Simulation summary

* Al3TiC3 (No. 194): DFT (r2SCAN) elastic constant C11 399 GPa, elastic constant C12 136 GPa, elastic constant C13 87.9 GPa, elastic constant C33 333 GPa, elastic constant C44 166 GPa
* amorphous-SiO2/mostly crystalline HfO2 interface with an oxide layer of Nb and Ta in a 75:25 ratio: r²SCAN with HSE06's opening (remark: a learned potential made the glass) computed slab bandgap 4.133 eV
* Ag3PdY2 (No. 25): DFT (r2SCAN) orbital-resolved DOS at EF for Y 4d (eV⁻¹ per Y atom) 1.16, orbital-resolved DOS at EF for Pd 4d (eV⁻¹ per Pd atom) 0.15, orbital-resolved DOS at EF for Ag 4d (eV⁻¹ per Ag atom) 0.047
* IrLa4Te3 (No. 13): r²SCAN+rVV10 total spin magnetic moment with spin-orbit coupling 0.82 μB per formula unit